DFT results

Q: What does HSE06 hybrid DFT give for BaMoO3F2 (space group P-1)?
A: The unit cell volume (Z = 2) is 229.2 Å³.

Task: estimate the DFT (PBEsol) result for Y5RuCu4 (space group P4/mmm).
Answer: unit cell volume (10 atoms) 198.6 Å³

Q: What does r2SCAN meta-GGA give for VCo5 (space group Cmmm) (remark: doubtful)?
A: The unit cell volume is 132.5 Å³ and the number of atoms in the cell is 12.

Q: What does r2SCAN meta-GGA give for PrAcI6 (space group P-6)?
A: The unit cell volume is 333.5 Å³ and the number of atoms in the cell is 8.

Q: What does DFT (PBEsol) give for BeMg3S4 (space group I-42m)?
A: The unit cell volume is 322.4 Å³ and the number of atoms in the cell is 16.

Task: estimate the r2SCAN meta-GGA result for CaAlPO (space group Pmc21).
Answer: unit cell volume 152.2 Å³ and number of formula units Z 2

Q: What does Stillinger-Weber (force field) give for Zn3SSeTe (space group Imm2)?
A: The unit cell volume (12 atoms) is 286.1 Å³ and the volume per atom is 23.84 Å³.

Task: estimate the DFT (PBEsol) result for rock-salt cesium hydride.
Answer: unit cell volume 245.3 Å³ and number of formula units Z 4

Task: estimate the DFT-LDA result for BaSb2As2O11 (space group R-3m).
Answer: unit cell volume (hexagonal axes) 726.6 Å³ and number of atoms in the cell 48

Task: estimate the r2SCAN+U result for BaSrFe4O8 (space group P-31m).
Answer: unit cell volume 208.5 Å³, number of formula units Z 1 and volume per atom 14.89 Å³

Q: What does r2SCAN meta-GGA give for Sm3AlO6 (space group R-3)?
A: The unit cell volume (hexagonal axes) is 838.2 Å³ and the number of atoms in the cell is 60.

Q: What does r2SCAN meta-GGA give for TlAl3Te6 (space group Pm)?
A: The unit cell volume is 455.2 Å³, the number of formula units Z is 1 and the volume per atom is 45.52 Å³.

Q: What does DFT (PBEsol) give for GaScIn2N4 (space group R3m)?
A: The unit cell volume (hexagonal axes, 24 atoms) is 274.5 Å³ and the volume per atom is 11.44 Å³.

Q: What does r2SCAN+D3(BJ) give for PdTeBr2 (space group P21/m)?
A: The unit cell volume is 210.2 Å³, the number of atoms in the cell is 8 and the volume per atom is 26.28 Å³.

Task: estimate the optB86b-vdW result for NaTaNbSe4 (space group P3m1).
Answer: unit cell volume (Z = 1) 152.5 Å³

Task: estimate the r2SCAN meta-GGA result for RbThTeF3 (space group P3m1).
Answer: unit cell volume (6 atoms) 130.5 Å³ and volume per atom 21.75 Å³